First-principles data

At the DFT-LDA level, a neutral N interstitial in LaScGa6 (P4/mmm) (32-atom cell, from the pure elements) (remark: doubtful: it includes the strain energy of another functional's geometry) shows an energy of formation of -0.4 eV. At the hybrid DFT (HSE06) level, a neutral Cu monovacancy (site 1 of 7) in AuCu14Zn (Amm2) (48 atoms per supercell, pure elements as reference) (remark: doubtful: it includes the strain energy of another functional's geometry) shows an energy of formation of 1.0 eV. According to DFT (PBEsol), a neutral Br monovacancy (site 6 of 6) in CsAg3Br6 (P1) (30 atoms per supercell, pure elements as reference) has an energy of formation of 0.5 eV. According to DFT (r2SCAN), a neutral N interstitial defect in Pd6CuGa (P4/mmm) (32 atoms per supercell, pure elements as reference) has an energy of formation of 1.9 eV.